LuBiV2O8 [I-4] by DFT-PBEsol → volume of the conventional unit cell 285.9 Å³, number of formula units Z 2
scandium nickel oxide (ScNi7O12) [#204] by DFT-PBEsol (remark: doubtful) → volume of the conventional unit cell 349.0 Å³, number of formula units Z 2